Formula, Space group, Case, Method, Result
Hf3Ge2, P4/mbm, -, OFR2, average volume per atom 18.4 Å³/atom
SnSe2O6, "P21/c, no. 14", "+2.4% (100) biaxial strain, out-of-plane dimension fixed", HSE06, wavenumber of the lowest-lying optical phonon at the Brillouin zone centre (negative if imaginary) 38.57 cm^-1
MgZn3STe3, "Amm2, no. 38", +2% axial strain in the [100] direction, evGW0@r²SCAN, calculated energy band gap 1.78 eV
Ta3SBr7, "Cm, no. 8", "tellurium replacing bromine, at (0.44, 0, 0.27) on Wyckoff site 2a, growth optimized to form this defect", r²SCAN+rVV10 with HSE06 band edges, defect formation energy at the valence band maximum (q = +1) 0.52 eV; defect formation energy at the valence band maximum (q = 0) 0.56 eV; defect formation energy at the valence band maximum (q = -1) 1.49 eV